Calculated properties

Q: What does PBEsol give for WAgNi₄ (F-43m)?
A: The formation enthalpy is 0.1 eV atom⁻¹.

Task: estimate the HSE06 result for MgHg₂Cl₆ (P-1).
Answer: calculated smallest direct band-gap energy E_g,dir 3.79 eV, calculated band gap with SOC 3.77 eV and calculated E_g^dir (with SOC) 3.77 eV

Task: estimate the vdW-DF3-opt2 result for In₃Se₄ (R-3m).
Answer: magnetic moment per atom 0.0 μB/atom

Task: estimate the r²SCAN result for BaCo₂Ge₂ (I4/mmm).
Answer: frequency of the highest phonon mode 277 cm⁻¹, average phonon frequency 161 cm⁻¹, Debye temperature Θ_D based on the mean phonon frequency ⟨ω⟩ 310 K, width of the widest forbidden frequency range between phonon bands 0 cm⁻¹, E_ZPE 30.0 meV per atom and constant-volume specific heat capacity at 298 K 0.293 J/(g K)

Q: What does HSE06 give for C₆H₁₆F₂N₂O₆SU (P-1)?
A: The calculated bandgap energy is 4.5 eV.

Q: What does r2SCAN+rVV10 shifted to the HSE06 gap give for Cs2Cu2MgBr6 (C2/m)?
A: The long-wavelength refractive index is 1.87, the high-frequency relative permittivity is 3.48, the 589 nm refractive index is 1.92, the double refraction at long wavelengths is 0.058, the birefringence value (Δn) at λ = 589 nm is 0.069 and the Abbe number is 17.

Q: What does r2SCAN+U give for MgNiP₂O₇ (C2)?
A: The Mg root mean square displacement (1D RMSD) at 298 K is 0.088 Å, the Ni root mean square displacement (1D RMSD) at 298 K is 0.078 Å, the P root mean square displacement (1D RMSD) at 298 K is 0.068 Å and the O root mean square displacement (1D RMSD) at 298 K is 0.106 Å.

Task: estimate the AMSET (on HSE06's bands) result for Ag₂BeSnTe₄ (I-4) (wavelength: 850, thickness: 800, diameter: 10, bias: 2.8, gap: HSE06, bands: hse06, electron mobility: 1100) (remark: with an input set by hand).
Answer: μ_h (photodiode) 131.1 cm2/V·s

Task: estimate the r²SCAN result for SrPt2Au3 (P6/mmm).
Answer: Sr 4d partial density of states at the Fermi level per eV per Sr atom 0.17, Pt 5d partial density of states at the Fermi level per eV per Pt atom 0.43 and Au 5d partial density of states at the Fermi level per eV per Au atom 0.14

Task: estimate the r²SCAN result for the (100) face of BaCuO₂(O₂) (P-1) (O-terminated, with O and O beneath).
Answer: calculated E_gap at the surface 0.88 eV

Task: estimate the r²SCAN result for NaCuZr₂F₁₁ (P-1).
Answer: effective mass m_n* for electrons 5° away from the a axis 20 m₀

Task: estimate the r²SCAN result for Ca2RuN2 (C2/m).
Answer: average atomic basin volume of calcium from Bader analysis 12.9 Å³, average atomic basin volume of ruthenium from Bader analysis 23.4 Å³ and average atomic basin volume of nitrogen from Bader analysis 14.9 Å³

Task: estimate the r²SCAN result for the (100) surface of ZrCoSi (Pnma) (ending in half a plane of Zr over Co).
Answer: atom-projected moment m of the Co atoms closest to the surface 0.21 μB

Q: What does r2SCAN with HSE06 band edges give for a Ru-for-Al substitution in wurtzite AlN (P6₃mc) (under the most favorable growth conditions for the defect)?
A: The defect formation energy E^f for a mid-gap Fermi level is 4.53 eV.

Q: What does vdW-DF2 give for LaCuCdAs₂ (P3m1)?
A: The volume is 26 A^3/atom.

Q: What does r2SCAN+rVV10 shifted to the HSE06 gap give for C₇H₁₂Ag₃N₃O₆S (P-1)?
A: The refractive index n at 52° from [100] (λ = 589 nm) is 1.73, the refractive index at 589 nm for light polarized at 12° to b is 1.95 and the refractive index n at 38° from [100] (λ = 589 nm) is 2.09.

Q: What does r2SCAN+rVV10 give for defect chalcopyrite HgGa₂Se₄ (I-4)?
A: The constant-volume specific heat capacity at 298 K is 0.253 J/(g K).

Task: estimate the r²SCAN result for ordered Hf₀.₅Ti₀.₅O₂ (P-42₁m).
Answer: crystallographic density D_x 7.01 g/cc, signed distance to the hull of all other phases (positive above) 49 meV per atom and crystal binding energy relative to isolated atoms 7.25 eV atom⁻¹
When Hf0.5Ti0.5O2 (Pbcn) is measured, the density is 7.21 g/cm³.

Q: What does PBEsol give for Fe₂Co₂Al₃Si (P4mm)?
A: The formation enthalpy is -0.6 eV atom⁻¹.

Task: estimate the HSE06 result for ordered AlP₀.₆₂₅Sb₀.₃₇₅ (Pm) (under biaxial strain of +1.5% in the (010) plane).
Answer: lowest optical-branch frequency at the BZ center (negative for an imaginary mode) 52.00 cm⁻¹

Task: estimate the r2SCAN+rVV10 with HSE06 band edges result for Fe (110) deposited on SiO₂ (0001) (quartz type).
Answer: n-type Schottky barrier height 2.32 eV

Task: estimate the r²SCAN result for cubic BAs (at a temperature of 300 K).
Answer: cubic anharmonicity of the forces at classical thermal amplitudes as a percentage of the harmonic term 11, percentage share of four-phonon interactions in the scattering of heat-conducting phonons 24 and Wigner coherence term as a percentage of total κ_L 0.00

Q: What does r²SCAN give for Fe4RhPd4 (I4/mmm)?
A: The intraband plasma frequency is 5.54 eV, the root-mean-square Fermi velocity is 5.97 ×10⁵ m/s, the product of resistivity and mean free path is 12.8 ×10⁻¹⁶ Ω m², the smallest principal plasma frequency is 5.28 eV, the ω_p,max is 5.67 eV and the ρ_0λ along the best axis is 12.6 ×10⁻¹⁶ Ω m².

Task: estimate the r2SCAN+rVV10 result for La₃N₂ (R-3m).
Answer: calculated monolayer band gap 0.00 eV